Computed values

[r2SCAN with HSE06 band edges] calcium aluminum hafnium oxide (Ca2Al2Hf2O9) (Pbcn, No. 60), oxygen monovacancy, 8d site (0.01, 0.23, 0.93), growth conditions most favorable to the defect (remark: further charges may be stable): formation energy with Fermi level at valence band top (charge +2) = -6.48 eV, formation energy with Fermi level at valence band top (charge +1) = -2.49 eV, formation energy with Fermi level at valence band top (charge 0) = 1.29 eV, formation energy with Fermi level at valence band top (charge -1) = 7.43 eV, formation energy with Fermi level at valence band top (charge -2) = 13.68 eV
[PET-MAD-S 1.6 (machine-learned potential)] Zr-Sn compound Zr2Sn (I4/mcm, No. 140): elastic constant C44 = 70.47 GPa, Poisson's ratio (Hill average) = 0.249, longitudinal speed of sound in a polycrystal = 4.992 km/s, transverse speed of sound in a polycrystal = 2.886 km/s, elastic Debye temperature = 335.6 K
[r2SCAN] SrRh2GeSi (I4mm, No. 107): shear modulus = 65.7 GPa, Young's modulus = 159 GPa, Poisson ratio = 0.21, density = 7.07 g/cm³, hydrostatic bulk modulus = 81.0 GPa, universal anisotropy index = 0.98
[TM] rh-indium(III) oxide: median energy of the optical transitions = 7.244 eV
[r2SCAN+rVV10] barium calcium sulfide (BaCaS2) (R-3m, No. 166): highest phonon frequency = 311 cm-1, highest longitudinal phonon frequency at gamma = 311 cm-1, mean phonon frequency = 165 cm-1, Debye temperature of the mean phonon frequency = 316 K, widest phonon gap = 0 cm-1, zero point energy = 30.6 meV/atom
[r2SCAN] Hf-Co-Ni compound Hf2Co3Ni (R-3m, No. 166): sizes of spin moments (with spin-orbit coupling, Hf) = 0.24 μB, sizes of spin moments (with spin-orbit coupling, Co) = 1.46 μB, net spin moment (with spin-orbit coupling) = 3.19 μB per formula unit
[r2SCAN] CoSn2 (cobalt distannide) (C2/m, No. 12): elastic constant (C44) = 38.3 GPa, elastic constant (C55) = 36.1 GPa, elastic constant (C66) = 12.4 GPa, elastic constant (C15) = -15.1 GPa, elastic constant (C25) = -0.2 GPa, elastic constant (C35) = -22.6 GPa
[r2SCAN] Sc-Co-Zn compound Sc5Co2Zn (I4/mcm, No. 140): mean Bader basin volume (Sc) = 13.3 Å³, mean Bader basin volume (Co) = 25.9 Å³, mean Bader basin volume (Zn) = 31.1 Å³
[HSE06 + spin-orbit coupling] magnesium titanium nickel antimonide (MgTiNi2Sb2) (I-42d, No. 122), n-type carriers: highest power factor over relaxation time (300 K) = 13 ×10¹⁰ W/(m K² s), highest power factor over relaxation time (600 K) = 34 ×10¹⁰ W/(m K² s), highest power factor over relaxation time (900 K) = 57 ×10¹⁰ W/(m K² s)
[r2SCAN+U] cubic potassium cobalt fluoride: net moment = 0.0 μB per atom
[r2SCAN+rVV10] terbium nickel bromide (Tb6NiBr10) (P-1, No. 2) (remark: 4f levels left out): energy above hull = 0.0 meV/atom, density = 5.84 g/cm³
[r2SCAN] PbO2 (lead dioxide) (I41/amd, No. 141): bulk over shear modulus = 4.33, longitudinal sound speed = 4.21 km/s, transverse sound speed = 1.77 km/s, mean sound speed = 2.00 km/s, Debye temperature = 236 K, minimum lattice thermal conductivity = 0.68 W/(m K)